Computed values

SrSc<sub>2</sub>SnO<sub>6</sub> [R3] / hybrid DFT (HSE06) / unit-cell volume (hexagonal axes, 30 atoms) 382.9 Å³
Sr6PdPt [R-3] / DFT (r2SCAN) / unit-cell volume (hexagonal axes) 1035 Å³ / number of formula units Z 3
KAu<sub>4</sub>Sn<sub>2</sub> [I4/mcm] / DFT-PBE / unit-cell volume 689.9 Å³ / number of atoms in the cell 28
Mg4SSeTe2 [Cm] / hybrid DFT (HSE06) / unit-cell volume 461.5 Å³ / number of formula units Z 2